DFT results

Calculations on CoPtSc<sub>2</sub> in P4/mmm with r²SCAN yield a shear modulus of 60.8 GPa, an E of 157 GPa, a Poisson ratio of 0.29, a theoretical density of 8.56 g cm⁻³, a hydrostatic bulk modulus of 126 GPa and a universal anisotropy of 0.04.
With r2SCAN+rVV10, we obtain for Ca2MgTe3 in P2/m a shear modulus of 16 GPa and an E of 42 GPa.
Calculations on MoO(PO4) in P4/n with r2SCAN+U yield a shear modulus of 47 GPa and an E of 109 GPa.
Calculations on Nb2PdSn in Immm with r²SCAN yield a shear modulus of 49.9 GPa, an E of 137 GPa, a Poisson ratio of 0.37, a theoretical density of 9.67 g cm⁻³, a hydrostatic bulk modulus of 174 GPa and a universal anisotropy of 6.3.
In the lab, Mn0.25NbS2 (alloy, hexagonal, P63/mmc) shows a density of 4.65 g/cm³. With r²SCAN, we obtain for MnNb4S8 in P63/mmc a shear modulus of 48.4 GPa, an E of 117 GPa, a Poisson ratio of 0.21, a theoretical density of 4.65 g cm⁻³, a hydrostatic bulk modulus of 59.1 GPa and a universal anisotropy of 1.1.
With r²SCAN, we obtain for Fe<sub>2</sub>Mg<sub>2</sub>O<sub>9</sub>Re<sub>2</sub> in P-3c1 a shear modulus of 79 GPa and an E of 209 GPa.
With r²SCAN, we obtain for Sc8RuIr2 in C2/m a shear modulus of 22.3 GPa, an E of 62.1 GPa, a Poisson ratio of 0.39, a theoretical density of 6.32 g cm⁻³, a hydrostatic bulk modulus of 93.8 GPa and a universal anisotropy of 1.6.
Calculations on FeGe<sub>2</sub>La in P-1 with r²SCAN yield a shear modulus of 42.6 GPa, an E of 109 GPa, a Poisson ratio of 0.28, a theoretical density of 6.97 g cm⁻³, a hydrostatic bulk modulus of 84.5 GPa and a universal anisotropy of 0.36.